Computed values

r²SCAN+rVV10 run on rhombohedral F6 Ir1 Na3 in R-3 finished: cell volume per atom = 13.1 Å3/atom
r²SCAN+U run on rhombohedral Cr3 Na3 O8 Pb1 in R-3m finished: ρ_calc = 5.31 g cm⁻³, ΔE vs. competing phases = 117 meV atom⁻¹
r²SCAN0 run on cubic F3 Li1 Sr1 in Pm-3m finished: cell volume per atom = 10.9 Å3/atom
LDA run on rhombohedral C2 Hf1 Ta1 V1 in R3m finished: electronic DOS in a window of about ±0.2 eV centered on the Fermi energy = 0.405 states/eV per atom
HSE06 run on CaB2O3F2 in P31m finished: computed band gap Eg = 8.86 eV
r²SCAN+rVV10 run on monoclinic Br5 In1 S1 Ti1 in P2/m finished: E_f = -1.18 eV/atom
PET-MAD-S 1.6 (machine-learned potential) run on tetragonal C1 Ge1 Si2 in P-4m2 finished: E_f = 0.22 eV/atom
r2SCAN run on tetragonal Cd2 Hg4 Pr1 in I4/mmm finished: ρ_calc = 11.76 g cm⁻³, density of states at the Fermi energy = 0.457 per eV per atom
HSE06 run on hexagonal F6 K1 O5 Ta3 in P-62m finished: computed band gap Eg = 5.57 eV
LDA run on InB3P4 in P-4m2 finished: electronic DOS in a window of about ±0.2 eV centered on the Fermi energy = 0.106 states/eV per atom
HSE06 run on Sn2Nb2O7 in I41 finished: computed lowest direct bandgap = 1.90 eV
r2SCAN run on tetragonal Au1 F4 Na1 in P4/mcc (remark: without LO-TO splitting) finished: highest Γ-point phonon frequency = 599 cm-1